DFT results

Q: What does r²SCAN give for hexagonal ScBC in P6_3/mmc?
A: The DOS(E_F) is 0.12 per eV per atom.

Q: What does r²SCAN give for Tm6UO12 in R-3 (at 600 K)?
A: The phonon thermal conductivity is 2.7 W m⁻¹ K⁻¹, the phonon thermal conductivity of the isotopically pure crystal is 2.7 W m⁻¹ K⁻¹, the lattice thermal conductivity at a crystallite size of 100 nm is 2.1 W m⁻¹ K⁻¹, the lattice thermal diffusivity (D_lat) is 0.91 mm²/s, the isochoric heat capacity per unit volume is 2.91 MJ/(m³ K) and the heat-capacity-weighted anharmonic linewidth-to-frequency ratio in percent is 4.5.